Simulation summary

* Ti3CuZn2 (P4/mmm), neutral H interstitial, 24-atom cell, from the pure elements: r2SCAN formation energy -0.50 eV
* Ca2NiC2 (P-3m1), neutral Ni vacancy, 30-atom cell, from the pure elements: r2SCAN formation energy 1.71 eV
* ZrTa3C4 (I4/mmm), neutral C vacancy (next to 4 Ta and 2 Zr), 32-atom cell, from the pure elements: PET-OMat-S (machine-learned potential) formation energy 0.53 eV
* LiSrCrF6 (P312), neutral Sr interstitial, 27-atom cell, from the pure elements: r2SCAN formation energy -0.82 eV
* Y3O (P6322), neutral O vacancy, 24-atom cell, Y-rich: LDA (remark: doubtful: it includes the strain energy of another functional's geometry) formation energy -0.08 eV
* Y<sub>2</sub>InSn<sub>2</sub> (#127), V<sub>Sn</sub><sup>×</sup> defect, 30-atom cell, μ<sub>i</sub> = μ<sub>i</sub>(pure element): optB86b-vdW (remark: doubtful: it includes the strain energy of another functional's geometry) formation energy 1.32 eV
* HfNbSn<sub>2</sub>S<sub>8</sub>, Hf<sub>Sn</sub><sup>×</sup> defect (site 1 of 2) in a sheet, 36-atom cell, μ<sub>i</sub> = μ<sub>i</sub>(pure element): r2SCAN formation energy -3.74 eV
* HgMnO<sub>3</sub> (#148), V<sub>Hg</sub><sup>×</sup> defect, 40-atom cell, μ<sub>i</sub> = μ<sub>i</sub>(pure element): r2SCAN formation energy 2.41 eV
* Ni<sub>8</sub>CuSn<sub>2</sub>Sb (#8), Sb<sub>Cu</sub><sup>×</sup> defect, 48-atom cell, μ<sub>i</sub> = μ<sub>i</sub>(pure element): SOGGA11 (remark: doubtful: it includes the strain energy of another functional's geometry) formation energy 2.25 eV
* NpB<sub>2</sub>C (#166), V<sub>C</sub><sup>×</sup> defect, 24-atom cell, μ<sub>i</sub> = μ<sub>i</sub>(pure element): LDA (remark: doubtful: it includes the strain energy of another functional's geometry) formation energy 1.49 eV
* HgZn<sub>2</sub>SSe<sub>2</sub> (#6), Hg<sub>S</sub><sup>×</sup> defect (next to 3 Hg and 1 Zn), 24-atom cell, μ<sub>i</sub> = μ<sub>i</sub>(pure element): r2SCAN formation energy 2.42 eV
* Ag<sub>4</sub>HgGe<sub>2</sub>S<sub>7</sub> (#9), V<sub>Ag</sub><sup>×</sup> defect, Ag-rich growth conditions: r2SCAN formation energy 0.90 eV